DFT results

We ran LDA on BSe (P63/mmc) and found that its unit cell volume (4 atoms) is 50.55 Å³.
We ran SCAN+rVV10 on Rh<sub>2</sub>Ir<sub>5</sub>Pt (C222) and found that its unit-cell volume (Z = 2) is 218.2 Å³.
We ran r2SCAN+D3(BJ) on C4H4I2ZnN2 (C2/c) and found that its cell volume (52 atoms) is 768.1 Å³ and its volume per atom is 14.77 Å³.
When FeTe (P6<sub>3</sub>/mmc) is calculated with r²SCAN, the volume of the conventional unit cell (4 atoms) is 80.11 Å³ and the volume per atom is 20.03 Å³.
When zeta-Mn<sub>2</sub>N is calculated with r²SCAN, the volume of the unit cell is 133.1 Å³, the number of atoms in the cell is 12 and the volume per atom is 11.09 Å³.
When Cd<sub>2</sub>Hg<sub>2</sub>STe<sub>3</sub> (R3m) is calculated with PBEsol, the unit cell volume (hexagonal axes, 24 atoms) is 769.0 Å³.
We ran PBE+D3(BJ) on TaSSe (P6<sub>3</sub>mc) and found that its unit cell volume is 121.1 Å³ and its number of atoms in the cell is 6.
When Ba4Se3O (Pm-3m) is calculated with MACE-MPA-0 (machine-learned potential), the unit cell volume is 273.0 Å³, the number of formula units Z is 1 and the volume per atom is 34.12 Å³.
When L12 Pd3Sn (Pm-3m) is calculated with vdW-DF3-opt2, the cell volume is 64.40 Å³ and the number of formula units Z is 1.
When Mg<sub>5</sub>VO<sub>6</sub> (C2/m) is calculated with HSE06, the conventional cell volume (Z = 2) is 226.1 Å³.
We ran PBEsol on NiAl (P3m1) and found that its cell volume is 74.80 Å³ and its number of formula units Z is 3.
We ran HSE06+D3(BJ) on H4SnAs2F2 (C2/m) and found that its unit-cell volume is 271.1 Å³ and its number of atoms in the cell is 18.
We ran r2SCAN+rVV10 on MnSbSiO<sub>8</sub> (C222<sub>1</sub>) and found that its volume of the unit cell (44 atoms) is 660.9 Å³.
When V4GaSiC2 (P-6m2) is calculated with r²SCAN, the volume of the conventional unit cell (Z = 1) is 91.84 Å³ and the volume per atom is 11.48 Å³.
We ran r²SCAN on CaZn<sub>2</sub>SiH<sub>2</sub> (P-3m1) and found that its cell volume (6 atoms) is 89.16 Å³ and its volume per atom is 14.86 Å³.
We ran r2SCAN+rVV10 on LaAgSb<sub>2</sub> (P4/nmm) and found that its volume of the conventional unit cell (8 atoms) is 211.4 Å³.
When Ag<sub>4</sub>Cu (P4/mmm) is calculated with r2SCAN+D3(BJ), the unit cell volume (Z = 2) is 157.3 Å³.
We ran PBE on MgSn<sub>3</sub>Se<sub>4</sub> (Pm-3m) and found that its volume of the unit cell (Z = 1) is 211.2 Å³.
When Mg<sub>2</sub>VO<sub>4</sub> (C2/m) is calculated with PBEsol, the unit cell volume is 158.7 Å³ and the number of formula units Z is 2.
When CaPtAl<sub>3</sub> (Fmm2) is calculated with HSE06, the volume of the conventional unit cell (20 atoms) is 394.2 Å³.
When Mg<sub>2</sub>SiTe<sub>4</sub> (I-42m) is calculated with LDA, the cell volume is 455.5 Å³ and the number of atoms in the cell is 14.
When Cu<sub>3</sub>W<sub>13</sub> (Amm2) is calculated with HISS, the unit cell volume (32 atoms) is 485.3 Å³.
We ran rev-vdW-DF2 on NaDyS<sub>2</sub> (R-3m) and found that its unit cell volume (hexagonal axes, Z = 3) is 268.1 Å³.
We ran PET-OMAD-S (machine-learned potential) on Mg<sub>3</sub>ZnSe<sub>4</sub> (Cmmm) and found that its unit-cell volume (16 atoms) is 316.4 Å³ and its volume per atom is 19.78 Å³.